Formula  Symmetry  Case  Functional  Result
CaFeRuNi₃  P6/mmm, #191  superlattice, 1/1 stacking  r²SCAN  volume 14.7 Å³/atom
Li2BaCrO4  I-42m  on the lattice of Li2SrCrO4  HSE  elastic constant C44 18.63 GPa; largest spin moment on one atom 1.623 μB; Poisson's ratio (Hill average) 0.376; longitudinal speed of sound in a polycrystal 6.055 km/s; transverse speed of sound in a polycrystal 2.700 km/s; elastic Debye temperature 399.0 K
Ca6AgZn  I4/mmm  -  r²SCAN  permittivity at 633 nm (ε1) -9.3; permittivity at 633 nm (ε2) 4.1
Sc₀.₇₅Zr₀.₂₅Ge₂  Cmcm, #63  random solid solution  r²SCAN  mean nearest neighbour distances (Zr–Ge) 2.91 Å; mean nearest neighbour distances (Sc–Ge) 2.90 Å
KEuFeH6  F-43m  -  r²SCAN  quadrupole coupling size (H) 0.058 MHz; highest NQR line (H) 0.046 MHz
Sc₂Ti₂O₇  C2/m, #12  -  r²SCAN  highest phonon frequency 995 cm-1; highest longitudinal phonon frequency at gamma 995 cm-1; mean phonon frequency 387 cm-1; Debye temperature of the mean phonon frequency 742 K; widest phonon gap 14 cm-1; zero point energy 72.0 meV/atom
La₂RhCu₃Sb₄  P4̄m2, #115  -  r²SCAN  formation energy -0.65 eV/atom
cubic TiIr₃(110) on a cubic ThNiSn(110) substrate  -  -  r2SCAN+rVV10  shortest distance across 2.51 Å; interface dipole 1.22 eV